Calculated properties

VGa$_{3}$O$_{7}$ (R3m) by r2SCAN meta-GGA → net moment 0.00 μB/formula unit
BiPt$_{15}$Ti$_{4}$ (R$\bar{3}$m) by r2SCAN meta-GGA → total spin moment per formula unit 0.00 μB
Be$_{4}$O$_{3}$CN$_{2}$ (Amm2) by r2SCAN meta-GGA → total magnetization 0.00 μB per formula unit
SrMoF6 (Fm-3m) by r2SCAN+U → net moment 0.00 μB/formula unit
Rb2LiAlAs2 (Ibam) by HSE06+D3 → net moment m per formula unit 0.00 μB
GeRu$_{2}$O$_{6}$ (Cmmm) by r2SCAN meta-GGA → magnetic moment 0.00 μB/formula unit
FeYSrO$_{4}$ (P4/nmm) by r2SCAN+U → net moment m per formula unit 0.00 μB
Rh$_{2}$NiTe$_{2}$ (Ibam) by r2SCAN meta-GGA → total magnetization 0.00 μB per formula unit
Pb$_{3}$Ni (Pnma) by r2SCAN meta-GGA → magnetic moment 0.00 μB per formula unit
Sn$_{2}$CuCoAgNi$_{3}$ (Pm) by DFT (PBEsol) (remark: another spin order may be lower) → magnetic moment 0.70 μB per formula unit
Cu$_{7}$V (Fm$\bar{3}$m) by HISS (remark: another spin order may be lower) → magnetic moment per formula unit 2.89 μB
RuHfCa$_{2}$O$_{6}$ (C2/m) by vdW-DF2 (remark: another spin order may be lower) → total spin moment 1.99 μB/formula unit